Within r²SCAN, monoclinic Mg2PdAu6 [C2/m, no. 12] is found to have a volume of the conventional unit cell (18 atoms) of 306.4 Å³.

Within PET-MAD-S 1.6 (machine-learned potential), tetragonal ScInAlN3 [I4mm, no. 107] is found to have a unit cell volume of 130.2 Å³ and a number of formula units Z of 2.

Within r²SCAN, tetragonal KMgAgTe2 [I-4m2, no. 119] is found to have a volume of the conventional unit cell of 310.9 Å³ and a number of atoms in the cell of 10.

cubic TiMnOs2 [Fm-3m, no. 225] was studied in r²SCAN, where its conventional cell volume equals 225.4 Å³ and its number of formula units Z equals 4.

Within r²SCAN, Ti2Ta3Nb2S2 [I4/mmm] is found to have a conventional cell volume (Z = 2) of 313.6 Å³.

orthorhombic ordered ZnSn0.5Ge0.5N2 [Pmn21, no. 31] was studied in r2SCANh, where its unit-cell volume (16 atoms) equals 196.0 Å³.

orthorhombic Cu5NiSn2 [Pmm2, no. 25] was studied in DFT-LDA, where its conventional cell volume (8 atoms) equals 105.8 Å³ and its volume per atom equals 13.22 Å³.

Within GGA-PBEsol, orthorhombic KInCu2O4 [Amm2, no. 38] is found to have a unit cell volume (16 atoms) of 206.0 Å³.

Within r²SCAN, tetragonal ErCdNpO6 [P42nm, no. 102] is found to have a conventional cell volume (Z = 2) of 255.6 Å³ and a volume per atom of 14.20 Å³.

orthorhombic BaBiCuTe3 [Cmcm, no. 63] was studied in r²SCAN, where its volume of the conventional unit cell equals 776.0 Å³ and its number of atoms in the cell equals 24.

Within DFT-LDA, trigonal Hf3Ru3BiAs2 [P3, no. 143] is found to have a conventional cell volume (9 atoms) of 150.9 Å³.

rhombohedral TcMn3Si4 [R3, no. 146] was studied in r²SCAN, where its unit cell volume (hexagonal axes) equals 301.4 Å³ and its number of atoms in the cell equals 24.

Within rigid-ion Morse (force field), cubic Ba2ZrGeO6 [Fm-3m, no. 225] is found to have a unit cell volume (Z = 4) of 529.4 Å³.

Within PET-OMat-S+D3(BJ) (machine-learned potential), WZ InP is found to have a unit cell volume of 102.3 Å³ and a number of atoms in the cell of 4.

Within GGA-PBEsol, rhombohedral In5P3AsSb [R3m, no. 160] is found to have a unit cell volume (hexagonal axes) of 830.2 Å³ and a number of formula units Z of 3.

trigonal CaAl2Ge2 [P-3m1, no. 164] was studied in PET-OMAD-S (machine-learned potential), where its cell volume (Z = 1) equals 105.8 Å³.

Within rMS-RPBEl, Pb2SnS3 [Pmmn] is found to have a cell volume of 326.2 Å³ and a number of atoms in the cell of 12.

hexagonal Ag2S [P63/mmc, no. 194] was studied in GGA-PBEsol, where its unit cell volume (6 atoms) equals 101.4 Å³ and its volume per atom equals 16.89 Å³.

tetragonal TiTaGe [P4/nmm, no. 129] was studied in r2SCAN+SOC, where its volume of the conventional unit cell (6 atoms) equals 102.1 Å³.

Within DFT-LDA, L12 YAl3 [Pm-3m] is found to have a unit cell volume (4 atoms) of 73.54 Å³ and a volume per atom of 18.39 Å³.

Within DFT-LDA, rhombohedral LaH2Br [R-3m, no. 166] is found to have a unit cell volume (hexagonal axes) of 419.7 Å³, a number of atoms in the cell of 24 and a volume per atom of 17.49 Å³.

Within PBE0, triclinic Hg7InS6Cl5 [P-1, no. 2] is found to have a unit cell volume (Z = 2) of 1034 Å³.

Within r2SCAN+rVV10, rhombohedral NaYTeSe [R3m, no. 160] is found to have a unit-cell volume (hexagonal axes, Z = 3) of 336.5 Å³ and a volume per atom of 28.04 Å³.

tetragonal Zr2TiRh [P4/mmm, no. 123] was studied in MACE-MPA-0 (machine-learned potential), where its cell volume V (Z = 1) equals 75.74 Å³.